First-principles data

According to hybrid DFT (HSE06), Hg2PuF4 [No. 12] has a calculated band-gap energy of 0.00 eV.
At the DFT (r2SCAN) level, InAlMoO6 [No. 102] shows a Vzz(In) of -6.48 ×10²¹ V/m², an In quadrupolar asymmetry parameter ηQ of 0.92, an absolute value of the nuclear quadrupole coupling constant of indium of 121 MHz, a frequency of the uppermost In NQR line of 18.7 MHz, a Vzz(Al) of 0.46 ×10²¹ V/m² and an Al quadrupolar asymmetry parameter ηQ of 0.93.
According to DFT (r2SCAN), the (010) surface of Ca2AlSbO6 [P21/c] (ending in 2 O over Ca, from the bulk band edges) has a surface ionization potential (IP) of 7.18 eV.
According to r²SCAN with HSE06 band edges, V_{Ge} in ZnGeAsP [No. 9] has a number of singly occupied orbitals in the 0 charge state of 0.00, a number of singly occupied orbitals in the -2 charge state of 0.00, a number of singly occupied orbitals in the -3 charge state of 1 and a number of singly occupied orbitals in the -4 charge state of 0.00.
At the hybrid DFT (HSE06) level, Hg3FeO6 [No. 2] shows a calculated direct gap Eg^dir of 2.17 eV and a calculated band gap with SOC of 2.10 eV.
According to r²SCAN+rVV10 with HSE06 band edges, the silicon (111)/CaIr2P2 (0001) heterojunction has a valence band offset of Si with respect to CaIr2P2 of -0.364 eV.
According to DFT (r2SCAN), SmPdZn [No. 189] has a ρa(300 K) of 68 uOhm cm and an electrical resistivity along the c axis at 300 K of 39 uOhm cm.
According to r²SCAN with HSE06 band edges, N_{S} in kesterite-type CZTS has a number of singly occupied orbitals in the 0 charge state of 1 and a number of singly occupied orbitals in the -1 charge state of 0.00.
According to DFT (r2SCAN), Ca2Cu3 [No. 71] has a modulus of rigidity (G) of 22.6 GPa, a modulus of elasticity of 59.7 GPa, a Poisson's ratio ν of 0.32, a ρ_calc of 4.54 g cm⁻³, a K of 53.6 GPa and a universal anisotropy factor AU of 0.90.
At the DFT (r2SCAN) level, Y3AgIn2 [No. 123] shows an Y 4d orbital occupancy per atom of 2.1, a mean energy of the filled yttrium 4d states measured from the Fermi level of -1.95 eV, an Ag 4d orbital occupancy per atom of 9.7, a mean energy of the filled silver 4d states measured from the Fermi level of -5.23 eV, an In 5s orbital occupancy per atom of 1.2 and a mean energy of the filled indium 5s states measured from the Fermi level of -5.80 eV.
According to PET-OMAD-S+D3(BJ) (machine-learned potential), AlSCl [P3m1] (remark: without LO-TO splitting) has a highest optical phonon frequency at Γ of 572 cm⁻¹.
At the PET-OMAD-S (machine-learned potential) level, YNbN2 [No. 194] (+4.5% biaxial strain in the (0001) plane, other dimensions held) (remark: without LO-TO splitting) shows a highest optical phonon frequency at Γ of 586 cm⁻¹.
At the hybrid DFT (HSE06) level, zinc-blende tin carbide [No. 216] shows an average volume per atom of 15.9 A^3/atom.
At the DFT (r2SCAN) level, Ag2MgSnS4 [No. 111] (remark: signs depend on the cell's orientation) shows a nonlinear optical coefficient d14 of 4.89 pm/V.
At the DFT (r2SCAN) level, V3NiRu2 [No. 65] shows a plasma frequency ωp of 2.14 eV, a root mean square (RMS) electron velocity on the Fermi surface of 1.77 ×10⁵ m/s, an interconnect figure of merit ρλ of 20.9 ×10⁻¹⁶ Ω m², a ħω_p,min of 1.90 eV, a maximum plasma energy ħω_p of 2.55 eV and a ρλ product along the best axis of 14.5 ×10⁻¹⁶ Ω m².
At the r²SCAN+rVV10 level, BaSrNiRh [No. 160] shows a ⟨ε2^inter⟩ (800–2500 nm) of 20.
At the r²SCAN with HSE06 band edges level, Li_{Zn} in Sr2ZnO3 [No. 62] (in the growth that favours it most) shows a formation energy at the VBM for charge state +1 of 0.90 eV, a formation energy at the VBM for charge state 0 of 0.94 eV and a formation energy at the VBM for charge state -1 of 1.93 eV.
At the r²SCAN shifted to the HSE06 gap level, ScCrPoO6 [P-31c] shows a calculated energy difference ΔE (absorption onset minus band gap) of 0.04 eV, a direct absorption onset at α = 10 μm⁻¹ of 1.96 eV, an α_dir(589 nm) of 29 per μm and an ideal solar cell efficiency for a 0.5 μm thick absorber with direct absorption only of 28.0 %.
According to DFT (r2SCAN), La2AgAl3 [No. 8] has a heat of formation of -0.48 eV/atom.
According to r²SCAN+U, EuFe2(SeO3)4 [P2/m] has an average QTAIM atomic volume of Eu of 17.3 Å3, an average QTAIM atomic volume of Fe of 8.0 Å3, an average QTAIM atomic volume of Se of 14.7 Å3 and an average QTAIM atomic volume of O of 14.6 Å3.
At the r²SCAN+rVV10 level, Hf2FePtSb2 [No. 122] shows a hole effective mass (harmonic mean over directions) of 1.179 m_e.
According to DFT (r2SCAN), Y4Rh9Ga5 [No. 166] has an imaginary part of the interband dielectric function at 3 eV of 9.4 and an imaginary part of the interband dielectric function at 5 eV of 7.7.
According to DFT (r2SCAN), ThCoGa4 [No. 63] has a bulk modulus of 109 GPa.
According to hybrid DFT (HSE06), C5H6BiCl4N [No. 9] has a calculated band-gap energy of 4.02 eV.
According to r²SCAN+rVV10, La3AsPO [No. 11] has a product of resistivity and electron mean free path along the least favourable axis of 61.7 ×10⁻¹⁶ Ω m² and a spin polarization P of the electric current of -6 %.
At the DFT (r2SCAN) level, FrNaHgF6 [No. 149] shows an E_above_hull of 22 meV per atom, a ρ_calc of 4.76 g cm⁻³ and a formation energy with SOC of -1.950 eV/atom.
At the r²SCAN+rVV10 level, Y2PtTe [No. 166] shows a stiffness coefficient c11 of 115 GPa, a stiffness coefficient c12 of 42.8 GPa, a stiffness coefficient c13 of 56.0 GPa, a stiffness coefficient c33 of 122 GPa, a stiffness coefficient c44 of 35.2 GPa and a stiffness coefficient c14 of 15.0 GPa.
According to DFT (r2SCAN), RhIrZn6 [No. 25] has a plasma frequency ωp of 5.16 eV, a root mean square (RMS) electron velocity on the Fermi surface of 6.28 ×10⁵ m/s, an interconnect figure of merit ρλ of 12.2 ×10⁻¹⁶ Ω m², a ħω_p,min of 4.04 eV, a maximum plasma energy ħω_p of 6.20 eV and a ρλ product along the best axis of 8.93 ×10⁻¹⁶ Ω m².
According to r²SCAN + SOC, Cs2ThBr8 [No. 12] has a VB spin splitting of 0.00 meV, a spin-splitting coefficient αVB of 0.00 eV Å, a SOC-induced conduction-band spin splitting of 0.00 meV and a coefficient α of the linear-in-k spin splitting in the conduction band of 0.00 eV Å.
According to DFT (r2SCAN), RuPtO4 [No. 65] (-2.4% biaxial strain in the (001) plane) has a lowest zone-center optical phonon frequency (negative if imaginary) of 57.37 cm⁻¹.
According to r²SCAN and PBEsol+U, PdCrGeO6 [No. 102] has a stiffness coefficient c11 of 309 GPa, a stiffness coefficient c12 of 232 GPa, a stiffness coefficient c13 of 171 GPa, a stiffness coefficient c33 of 513 GPa, a stiffness coefficient c44 of 108 GPa and a stiffness coefficient c66 of 235 GPa.
At the DFT (r2SCAN) level, Cs2AlTi2BO8 [Pna21] shows a ρ_calc of 3.64 g cm⁻³, an energy above the convex hull of competing phases of 39 meV per atom and a cohesive energy of the solid of 6.02 eV/atom.